With r2SCAN, we obtain for HfTiZr₂Ta₄Ge₄ (P4mm, no. 99) (1 + 1 superlattice) a ρ of 10.84 g/cc, a mean distance to the closest neighbouring atom of 2.745 Å, a cell length a of 3.854 Å, a c of 14.68 Å, an avg. distance from Hf to its 5 NNs of 2.792 Å and an avg. distance from Ti to its 5 NNs of 2.768 Å.

Calculations on RuP3 (Im-3) with r2SCAN yield a ρ of 4.97 g/cc, an energy above the lowest-energy combination of other phases of 172 meV/atom, a cohesive energy of the solid of 4.55 eV per atom and a N(EF) of 0.69 per eV per atom.

Calculations on Na₃SbO₃ (I4̄3m, no. 217) with r2SCAN yield a ρ of 3.74 g/cc and a cohesive energy of the solid of 3.74 eV per atom.

Calculations on RbNa₃Ta₂W₂O₁₂ (R3̄m, no. 166) with r2SCAN yield a ρ of 7.35 g/cc, an energy above the lowest-energy combination of other phases of 42 meV/atom, a cohesive energy of the solid of 6.05 eV per atom and a N(EF) of 0.15 per eV per atom.

Calculations on w-InN with r2SCAN yield a ρ of 6.86 g/cc and a cohesive energy of the solid of 3.69 eV per atom. In experiments on it, the density is 6.89 g/cm³ (hexagonal) and the cohesive energy is 175 kcal/mol (wurtzite).

Calculations on amorphous Ti89Si11 oxide with r2SCAN+rVV10 (remark: a learned potential made the glass) yield a mass density of 3.68 g/cc.

Calculations on melt-quenched amorphous Hf₃₄.₈La₂.₆O₄₀.₇N₂₁.₉ with r2SCAN+rVV10 (remark: a learned potential made the glass) yield a mass density of 9.66 g/cc.

With PBEsol, we obtain for K2VBr6 (Fm-3m) (spins alternating (111) planes) a ρ of 3.852 g/cc and a mean distance to the closest neighbouring atom of 2.714 Å.

Calculations on MnHg₂In₄Pb₂ (P2/m, no. 10) with r2SCAN yield a ρ of 9.28 g/cc, an energy above the lowest-energy combination of other phases of 30 meV/atom, a cohesive energy of the solid of 2.15 eV per atom and a N(EF) of 0.38 per eV per atom.

Calculations on melt-quenched amorphous In-Si-Ge-O (cation ratio In:Si:Ge = 66:22:12) with r2SCAN+rVV10 (remark: a learned potential made the glass) yield a mass density of 5.57 g/cc.

Calculations on La₄Bi₂O (I4/mmm, no. 139) with r2SCAN+rVV10 yield a ρ of 7.90 g/cc, an energy above the lowest-energy combination of other phases of 82 meV/atom, a cohesive energy of the solid of 5.16 eV per atom and a N(EF) of 0.64 per eV per atom.

Calculations on amorphous Si58Y37Ti5 oxynitride with 12% N with a learned potential yield a mass density of 3.570 g/cc, a number density of 74.213 atoms/nm³ and an average coordination number of the cations of 4.999.